{"compound": "TiTa₂B₂", "space_group": "P4/mbm", "method": "r²SCAN", "absorption of a small sphere in water (400 to 700 nm) [μm²/μm³]": 13, "absorption of a small sphere in water (700 to 1350 nm) [μm²/μm³]": 6.6}
{"compound": "BaCa₂YPd", "space_group": "P4/mmm", "method": "r²SCAN", "absorption of a small sphere in water (400 to 700 nm) [μm²/μm³]": 39, "absorption of a small sphere in water (700 to 1350 nm) [μm²/μm³]": 7.9}
{"compound": "La₃Co₄Sn₁₃", "space_group": "Pm-3n", "method": "r²SCAN", "absorption of a small sphere in water (400 to 700 nm) [μm²/μm³]": 10, "absorption of a small sphere in water (700 to 1350 nm) [μm²/μm³]": 3.2}
{"compound": "Ti₆PtTe₂", "space_group": "P-62m", "method": "r²SCAN", "absorption of a small sphere in water (400 to 700 nm) [μm²/μm³]": 13, "absorption of a small sphere in water (700 to 1350 nm) [μm²/μm³]": 3.9}
{"compound": "WNi9Si2", "space_group": "P4/mmm", "method": "r²SCAN", "absorption of a small sphere in water (400 to 700 nm) [μm²/μm³]": 12, "absorption of a small sphere in water (700 to 1350 nm) [μm²/μm³]": 2.8}
{"compound": "Ti₆WRu₅", "space_group": "Immm", "method": "r²SCAN", "absorption of a small sphere in water (400 to 700 nm) [μm²/μm³]": 7.8, "absorption of a small sphere in water (700 to 1350 nm) [μm²/μm³]": 3.9}
{"compound": "Ti₃Ru₂Zn", "space_group": "P4/mmm", "method": "r²SCAN", "absorption of a small sphere in water (400 to 700 nm) [μm²/μm³]": 8.8, "absorption of a small sphere in water (700 to 1350 nm) [μm²/μm³]": 3.1}
{"compound": "Pd6GaAl", "space_group": "P4/mmm", "method": "r²SCAN", "absorption of a small sphere in water (400 to 700 nm) [μm²/μm³]": 13, "absorption of a small sphere in water (700 to 1350 nm) [μm²/μm³]": 5.0}
{"compound": "AuZn8Ga2", "space_group": "C2/m", "method": "r²SCAN", "absorption of a small sphere in water (400 to 700 nm) [μm²/μm³]": 6.8, "absorption of a small sphere in water (700 to 1350 nm) [μm²/μm³]": 2.0}
{"compound": "SrMgPt₂Zn₂", "space_group": "P-3m1", "method": "r²SCAN", "absorption of a small sphere in water (400 to 700 nm) [μm²/μm³]": 21, "absorption of a small sphere in water (700 to 1350 nm) [μm²/μm³]": 5.6}
{"compound": "YHfZr₂P₄", "space_group": "P2/m", "method": "r²SCAN", "absorption of a small sphere in water (400 to 700 nm) [μm²/μm³]": 18, "absorption of a small sphere in water (700 to 1350 nm) [μm²/μm³]": 12}
{"compound": "Ir₂CuSn₄", "space_group": "R-3m", "method": "r²SCAN", "absorption of a small sphere in water (400 to 700 nm) [μm²/μm³]": 16, "absorption of a small sphere in water (700 to 1350 nm) [μm²/μm³]": 6.0}
{"compound": "Rh2AuGe4", "space_group": "R-3m", "method": "r²SCAN", "absorption of a small sphere in water (400 to 700 nm) [μm²/μm³]": 15, "absorption of a small sphere in water (700 to 1350 nm) [μm²/μm³]": 5.8}
{"compound": "Sc₂Pt₃In₂", "space_group": "C2/m", "method": "r²SCAN", "absorption of a small sphere in water (400 to 700 nm) [μm²/μm³]": 16, "absorption of a small sphere in water (700 to 1350 nm) [μm²/μm³]": 4.9}
{"compound": "BaAuIn", "space_group": "P-62m", "method": "r²SCAN", "absorption of a small sphere in water (400 to 700 nm) [μm²/μm³]": 23, "absorption of a small sphere in water (700 to 1350 nm) [μm²/μm³]": 6.1}
{"compound": "AuGe₂SiP₄", "space_group": "Fmm2", "method": "r²SCAN", "absorption of a small sphere in water (400 to 700 nm) [μm²/μm³]": 8.0, "absorption of a small sphere in water (700 to 1350 nm) [μm²/μm³]": 4.6}
{"compound": "Mo₂FeNi", "space_group": "P4/mmm", "method": "r²SCAN", "absorption of a small sphere in water (400 to 700 nm) [μm²/μm³]": 9.5, "absorption of a small sphere in water (700 to 1350 nm) [μm²/μm³]": 3.4}
{"compound": "Mg₂CuAu₄In", "space_group": "R-3m", "method": "r²SCAN", "absorption of a small sphere in water (400 to 700 nm) [μm²/μm³]": 13, "absorption of a small sphere in water (700 to 1350 nm) [μm²/μm³]": 2.8}
{"compound": "VNiRuAl", "space_group": "F-43m", "method": "r²SCAN", "absorption of a small sphere in water (400 to 700 nm) [μm²/μm³]": 8.6, "absorption of a small sphere in water (700 to 1350 nm) [μm²/μm³]": 3.8}
{"compound": "ordered Hf₀.₇₅Zr₀.₂₅", "space_group": "P6₃/mmc", "method": "r²SCAN", "absorption of a small sphere in water (400 to 700 nm) [μm²/μm³]": 11, "absorption of a small sphere in water (700 to 1350 nm) [μm²/μm³]": 4.2}
{"compound": "Ca₂ZnBiN", "space_group": "P4/mmm", "method": "r²SCAN", "absorption of a small sphere in water (400 to 700 nm) [μm²/μm³]": 9.5, "absorption of a small sphere in water (700 to 1350 nm) [μm²/μm³]": 6.7}
{"compound": "Rh₃PdAl₄", "space_group": "P4/mmm", "method": "r²SCAN", "absorption of a small sphere in water (400 to 700 nm) [μm²/μm³]": 24, "absorption of a small sphere in water (700 to 1350 nm) [μm²/μm³]": 6.5}